{"compound": "NaGaH", "space_group": "R-3m", "method": "WC", "E_f [eV per atom]": -0.20}
{"compound": "ferroelectric orthorhombic hafnium dioxide", "system": "La-Al pair (La_Hf–Al_Hf)", "method": "r2SCAN", "pairing energy for (Al_Hf-La_Hf) (q = -2) formed from Al_Hf (q = -1) + La_Hf (q = -1) (> 0 is attractive) [eV]": 0.22}
{"compound": "olivine LiInGeO4", "system": "300 K", "method": "r2SCAN", "κL [W m-1 K-1]": 3.2, "lattice thermal conductivity κl in the absence of isotopic disorder [W m-1 K-1]": 3.2, "phonon thermal conductivity κph in grains of size 100 nm [W m-1 K-1]": 2.4, "lattice contribution to the thermal diffusivity [mm²/s]": 1.2, "constant-volume volumetric heat capacity ρc_v [MJ/(m³ K)]": 2.68, "heat-capacity-weighted anharmonic linewidth (% of frequency)": 6.0}
{"compound": "BeZn3Te4", "space_group": "I-42m", "method": "HSE06", "calculated widest band gap in the vicinity of the Fermi level [eV]": 2.739, "calculated occupied-unoccupied gap [eV]": 2.739}
{"compound": "Fe2Cr3S8", "space_group": "R3m", "method": "PBEsol", "remark": "doubtful", "net magnetic moment μ [μB/atom]": 0.16}
{"compound": "Mg3Pt4Ga", "space_group": "I4/mmm", "method": "r2SCAN", "remark": "metallic, and in good metals electrons carry most of the heat", "bulk-to-shear modulus ratio": 2.03, "longitudinal acoustic velocity [km s⁻¹]": 4.49, "transverse elastic wave velocity vt [km s⁻¹]": 2.45, "mean sound velocity vm [km s⁻¹]": 2.73, "Debye temperature [K]": 328, "κL,min [W m-1 K-1]": 0.85}
{"compound": "CdIn4As4Se", "space_group": "R3m", "method": "r2SCAN+SOC", "remark": "The undoped crystal's own electrons and holes change the coefficient by 10 μV/K or more up to 10¹⁸ per cm³ at 300 K, up to 10¹⁹ at 600 K and up to 10²⁰ at 900 K, and the second set's often at heavier doping and lower temperature too. Those values, of which some even have their sign reversed, hang on the gap, and on giving electrons and holes the same relaxation time. r2SCAN usually makes a gap too narrow. HSE06 gives these bands a gap of 0.35 eV", "equilibrium electron-hole pair density of the undoped crystal at room temperature [cm^-3]": 1.6e+17, "equilibrium electron-hole pair density of the undoped crystal at 600 K [cm^-3]": 1.1e+18, "equilibrium electron-hole pair density of the undoped crystal at 900 K [cm^-3]": 3.3e+18}
{"compound": "C8H24N2O4S", "space_group": "P42/nmc", "method": "r2SCAN+rVV10 shifted to the HSE06 gap", "refractive index extrapolated to infinite wavelength": 1.55, "ε_inf": 2.42, "refractive index n (λ = 589 nm)": 1.56, "optical birefringence (λ → ∞)": 0.001, "birefringence at a wavelength of 589 nm": 0.001, "constringence": 80}
{"compound": "Mg2YZn3", "space_group": "P4/mmm", "method": "LDA", "E_f [eV per atom]": -0.20}
{"compound": "LaYRh6B4", "space_group": "Pmmm", "method": "r2SCAN", "⟨q_Bader⟩(La) [e]": 1.49, "⟨q_Bader⟩(Y) [e]": 1.75, "⟨q_Bader⟩(Rh) [e]": -0.46, "⟨q_Bader⟩(B) [e]": -0.12}
{"compound": "Sr2InTaO6", "space_group": "C2/m", "method": "r2SCAN", "static εr": 24.5}
{"compound": "Ba8RhP3Cl4", "space_group": "R-3m", "method": "r2SCAN+rVV10", "electron effective mass [m_e]": 0.94}